Compound; Symmetry; Case; Theory; Workfunction [eV]
calcium cobalt silicide CaCo₃Si₂; P6/mmm; (101̄0) face, Si-terminated, with 2 Co beneath; r²SCAN; 4.8